First-principles data

* PdBr2 in Pnnm: DFT-r2SCAN conventional cell volume (Z = 2) 172.7 Å³
* Ni2TiTe3 (nickel titanium telluride) in #11: r²SCAN+rVV10 conventional cell volume 270.7 Å³, number of formula units Z 2, volume per atom 22.56 Å³
* C26H10F4S4 in #14: rev-vdW-DF2 conventional cell volume (Z = 2) 984.4 Å³
* Al4InN2As3 in #119: optB86b-vdW conventional cell volume 358.3 Å³, number of atoms in the cell 20
* Mg2BrCl3 in #12: MACE-MPA-0+D3(BJ) (machine-learned potential) conventional cell volume 562.8 Å³, number of formula units Z 4
* Gd9O6N5 in #10: DFT-PBE conventional cell volume 313.2 Å³, number of formula units Z 1
* 4H-tin(IV) sulfide: SevenNet-0+D3(BJ) (machine-learned potential) conventional cell volume (6 atoms) 136.0 Å³, volume per atom 22.66 Å³
* half-Heusler lithium zinc phosphide: DFT-r2SCAN conventional cell volume 185.6 Å³, number of atoms in the cell 12, volume per atom 15.47 Å³
* NaYI4 (sodium yttrium iodide) in #10: r²SCAN+rVV10 conventional cell volume (Z = 1) 234.5 Å³
* NaWO3 (sodium tungsten oxide) in #167: DFT-r2SCAN conventional cell volume (hexagonal axes) 345.6 Å³, number of atoms in the cell 30
* MnP-type PdGe in Pnma: PET-OMAD-S (machine-learned potential) conventional cell volume 126.5 Å³, number of formula units Z 4
* SnPb4S2Te3 in #166: DFT-r2SCAN conventional cell volume (hexagonal axes, 30 atoms) 926.8 Å³, volume per atom 30.89 Å³